formula; symmetry; theory; remark; computed absorption threshold measured from the band-gap energy [eV]; direct optical absorption onset E_onset at 10 μm⁻¹ [eV]; α_direct at λ = 589 nm [per μm]; η_max of an ideal 0.5 μm thick solar cell (direct transitions only) [%]
Br8 Fe2 Mn1; No. 12; r2SCAN+U+rVV10 shifted to the HSE06 gap; -; 0.03; 2.86; 0.00; 10.4
CuInSe2; I-42m; r2SCAN+rVV10 shifted to the HSE06 gap; -; 0.34; 2.95; 0.00; 11.3
Cu2O(SeO3)2; Pba2; r2SCAN+rVV10 shifted to the HSE06 gap; -; 0.01; 2.25; 7.3; 29.2
Ho3 Pu1 S8 Tl4; No. 166; r2SCAN+rVV10 shifted to the HSE06 gap; 4f levels left out; 0.74; 4.01; 0.00; 3.6